First-principles data

Crystal & Space group & Case & Method & Remark & Result & measured \\
\hline
BaLaAgSeS2 & Cmcm & - & r2SCAN+rVV10 & - & average electron effective mass 0.90 m₀ & - \\
TiCrRhGa & F-43m & - & r²SCAN & - & μ_0M_s 0.77 T; spin polarization at the Fermi level 28 % & - \\
SiAsSe3 & R-3 & - & r2SCAN+rVV10 & - & B/G 1.76; v_l 2.73 km/s; shear-wave speed c_s 1.55 km/s; Debye sound velocity v_D 1.72 km/s; characteristic Debye temperature Θ 174 K; minimal lattice thermal conductivity (k_min) 0.37 W/m-K & - \\
Mg3WN4 & Pmn21 & (110) surface & r²SCAN & - & surface energy 1.28 J m⁻² & - \\
intermetallic Sc4NiRu & #123 & - & r²SCAN & - & elastic stiffness constant C11 186 GPa; elastic stiffness constant C12 40.5 GPa; elastic stiffness constant C13 46.4 GPa; elastic stiffness constant C33 111 GPa; elastic stiffness constant C44 37.5 GPa; elastic stiffness constant C66 32.7 GPa & - \\
half-Heusler LiMgAs & - & - & a photovoltaic cell's simulation (drift-diffusion, with HSE06's gap and AMSET on r2SCAN's bands) & - & solar-to-electric conversion efficiency 6.01 %; fill factor (FF) under sunlight 81 %; short-circuit responsivity under the solar spectrum 70 mA/W; Voc (solar illumination) 1.07 V & - \\
KBaAg2Te4 (potassium barium silver telluride) & #107 & - & r2SCAN+rVV10 & - & average net Bader charge per K atom 0.79 e; average net Bader charge per Ag atom 0.11 e; average net Bader charge per Ba atom 1.34 e; average net Bader charge per Te atom -0.59 e & - \\
Y7CoAl24O48 (yttrium cobalt aluminum oxide) & #5 & - & r²SCAN & - & G 81 GPa; Young modulus 208 GPa & - \\
intermetallic YbNiIn2 & #63 & - & r²SCAN & - & elastic stiffness constant C11 111 GPa; elastic stiffness constant C12 55.3 GPa; elastic stiffness constant C13 70.0 GPa; elastic stiffness constant C22 95.3 GPa; elastic stiffness constant C23 51.1 GPa; elastic stiffness constant C33 111 GPa & - \\
TiVO4 (titanium vanadium oxide) & #31 & 600 K & r2SCAN+U & - & intragrain lattice thermal conductivity along a for a grain size of 100 nm 5.5 W/m-K; κ_L along b in a single 100 nm grain 5.7 W/m-K; c-axis lattice thermal conductivity of a single 100 nm grain 2.8 W/m-K & - \\
CrPaTiO6 (chromium protactinium titanium oxide) & #163 & - & r2SCAN+U shifted to the HSE06 gap & - & long-wavelength limit of the optical refractive index n_∞ 2.29; optical dielectric constant 5.23; RI at 589 nm 2.37; Δn (long-wavelength limit) 0.203; birefringence at 589 nm 0.219; ν_d 20 & - \\
Ca3Mg6Sb2NAs3 & #157 & - & GGA-PBEsol & - & calculated energy gap 1.32 eV & - \\
SiGe & #44 & under 0.5 GPa pressure & LDA & - & calculated energy gap 0.00 eV & Si0.5Ge0.5 (alloy, amorphous): optical gap = 1.45 eV (film, hydrogenated a-Si,Ge:H, about 50 at.% Ge, glow discharge, Tauc plot) \\
ZnO (zinc oxide) & - & substitutional silicon impurity at the zinc site neighboring a vacant oxygen site (Si_Zn–Va_O) & HSE & Si_Zn–v_O(+4) may not be converged & binding energy E_b for Fermi energy at the valence band edge (isolated defects minus complex) -1.64 eV; binding energy E_b for Fermi energy at mid-gap (isolated defects minus complex) -1.64 eV & - \\
intermetallic RhGa5 & #140 & - & r²SCAN & - & elastic stiffness constant C11 138 GPa; elastic stiffness constant C12 45.1 GPa; elastic stiffness constant C13 80.6 GPa; elastic stiffness constant C33 232 GPa; elastic stiffness constant C44 18.5 GPa; elastic stiffness constant C66 41.6 GPa & - \\
NdPtAl & Pnma & - & r²SCAN & - & energy below which phonons contribute half of the electrical resistivity at 77 K 9.2 meV & - \\